Computed values

Within r2SCAN+rVV10 with HSE06 band edges, Cmcm MgTi2O5(001) on P42/mnm SnO2(101) is found to have a VBM of MgTi₂O₅ relative to SnO₂ of -0.209 eV and a CBM of MgTi₂O₅ relative to SnO₂ of 1.39 eV.
Within HSE06, C6H12N2O8S3Zn (P21) is found to have a calculated band gap E_g of 4.11 eV.
tetragonal Ca₆CoLiO₂₄Se₈ (I4̄, tetragonal) was studied in r2SCAN+U, where its cell volume per atom equals 16.0 Å3/atom.
Y4N2Te2S (C2/m) was studied in HSE06, where its calculated band gap E_g equals 1.02 eV.
tetragonal BLa₂Pd₄Pt₂ (I4/mmm, tetragonal) (-1% (001) biaxial strain) was studied in r2SCAN, where its lattice constant a equals 6.008 Å, its cell length c equals 8.673 Å, its theoretical density equals 11.72 g/cm^3, its nearest-neighbor distance averaged over all atoms equals 2.366 Å, its minimum first-shell distance around La equals 3.004 Å and its longest La–X distance (X = first-shell neighbor) equals 3.037 Å.
orthorhombic Al₈Ir₂Mo (Immm, orthorhombic) was studied in r2SCAN, where its reflectance at 450 nm equals 42 %, its reflectance at 550 nm equals 43 %, its reflectance at 633 nm equals 43 % and its reflectance at 650 nm equals 43 %.
Within r2SCAN, rhombohedral ordered Cs₁.₅K₀.₅O₃ (R3̄c, rhombohedral) is found to have an abs(C_Q) for K of 1.23 MHz, a max. NQR freq. (K) of 0.617 MHz, an electric field gradient V_zz at O of 24.9 ×10²¹ V/m², an EFG asymmetry (O) of 0.66, an abs(C_Q) for O of 15.4 MHz and a max. NQR freq. (O) of 4.32 MHz.
Within r2SCAN, hexagonal Ba₃BiO (P6₃/mmc, hexagonal) is found to have a calculated band gap E_g of 0.00 eV.
Within r2SCAN with HSE06 band edges, Mg vacancy in forsterite (Mg2SiO4) (Pnma) (site 4a at 0 0 0, in the growth that favours it most) (remark: further charges may be stable) is found to have a formation energy at the VBM for charge state +2 of 4.12 eV, a formation energy at the VBM for charge state -1 of 5.28 eV and a formation energy at the VBM for charge state -2 of 8.13 eV.
orthorhombic CuHfInSe₃ (Cmcm, orthorhombic) (elements: metals) was studied in r2SCAN, where its lowest energy change on exchanging the positions of two dissimilar atoms equals 1.84 eV.
Within r2SCAN+rVV10, Au(110) [Fm3̄m]/Sr₂Nb₂O₇(010) [Cmc2₁] (remark: this method failed a lab check: work of separation) is found to have a work of separation per unit area of 0.673 J/m².
Within r2SCAN, hexagonal LiNa₂P (P6₃/mmc, hexagonal) is found to have a nearest-neighbour bond length d(Li–P) of 2.63 Å and a d_NN(Na–Na) of 2.92 Å.
C on N's site in CuPN2 (I-42d) was studied in r2SCAN with HSE06 band edges, where its unpaired electron count at charge 0 equals 1 and its unpaired electron count at charge -1 equals 0.00.
A substitutional N impurity at the O site in triclinic Ba₃Nb₂O₁₈P₄ (P1̄, triclinic) (site multiplicity 2, Wyckoff letter i, coordinates 0.05, 0.19, 0.22) was studied in HSE06 (remark: further charges may be stable), where its (+2/+1) thermodynamic transition level above the valence band edge equals 1.48 eV, its (+2/+1) thermodynamic transition level below the conduction band edge equals 3.41 eV, its (+1/-1) thermodynamic transition level above the valence band edge equals 1.94 eV and its (+1/-1) thermodynamic transition level below the conduction band edge equals 2.95 eV.
Au4In3Si (Pmm2) was studied in r2SCAN, where its nearest-neighbour bond length d(Au–Si) equals 2.56 Å and its nearest-neighbour bond length d(Au–In) equals 2.70 Å.
tetragonal Mo₂Ti₂V (I4/mmm, tetragonal) was studied in r2SCAN, where its theoretical density equals 7.22 g/cm^3, its energy above the convex hull of competing phases equals 74 meV/atom, its cohesive energy per atom equals 5.09 eV atom⁻¹ and its electronic DOS g(E_F) equals 1.19 per eV per atom.